Simulation summary

cubic hafnium pyrovanadate (HfV2O7) (Pa-3) was studied in r²SCAN+U, where its cell volume equals 699.2 Å³ and its number of atoms in the cell equals 40.
Within optB86b-vdW, orthorhombic AcTe2S (Cmcm) is found to have a cell volume (16 atoms) of 480.8 Å³.
cubic Y3AgF10 (Fm-3m) was studied in r2SCAN meta-GGA, where its cell volume (112 atoms) equals 1512 Å³.
Within PET-OMat-S (machine-learned potential), rhombohedral NbW2Mo3Co7 (R3m) is found to have a cell volume (hexagonal axes) of 503.3 Å³, a number of formula units Z of 3 and a volume per atom of 12.90 Å³.